First-principles data

Sb2Se2Te (R3m) by PET-OMAD-S+D3(BJ) (machine-learned potential) => conventional cell volume (hexagonal axes, Z = 3) 395.6 Å³
Al<sub>3</sub>GaN<sub>3</sub>As (Cm, no. 8) by GGA-PBEsol => conventional cell volume 210.3 Å³, number of atoms in the cell 16, volume per atom 13.14 Å³
ScZr<sub>2</sub>Sn<sub>2</sub> (P4/mbm, no. 127) by r²SCAN => conventional cell volume 231.3 Å³, number of formula units Z 2, volume per atom 23.13 Å³
HfAg<sub>2</sub>Zn (Fm-3m, no. 225) by MACE-MPA-0 (machine-learned potential) => conventional cell volume 285.3 Å³, number of atoms in the cell 16, volume per atom 17.83 Å³
YZrCu (P4/nmm, no. 129) by MACE-MPA-0 (machine-learned potential) => conventional cell volume 136.9 Å³, number of formula units Z 2, volume per atom 22.81 Å³
beta-Lu<sub>2</sub>Si<sub>2</sub>O<sub>7</sub> by r²SCAN+D3(BJ)-ATM => conventional cell volume (Z = 2) 274.3 Å³, volume per atom 12.47 Å³
Ag3SBr (R-3c) by r²SCAN => conventional cell volume (hexagonal axes) 679.5 Å³, number of formula units Z 6
Li<sub>2</sub>TcCl<sub>6</sub> (Cmmm, no. 65) by r²SCAN+rVV10 => conventional cell volume (18 atoms) 385.4 Å³, volume per atom 21.41 Å³
Ti<sub>5</sub>Ru (P6<sub>3</sub>/mmc, no. 194) by r²SCAN => conventional cell volume (Z = 2) 201.0 Å³, volume per atom 16.75 Å³
TiWGe (P4/nmm, no. 129) by mBEEF => conventional cell volume (6 atoms) 89.98 Å³, volume per atom 15.00 Å³
SrZn3Ga (I4mm) by PET-OMat-S (machine-learned potential) => conventional cell volume (10 atoms) 208.9 Å³
Ta<sub>2</sub>V<sub>2</sub>Cr<sub>7</sub>FeMo<sub>4</sub> (I-42m, no. 121) by SevenNet-l3i5 (machine-learned potential) => conventional cell volume 438.5 Å³, number of formula units Z 2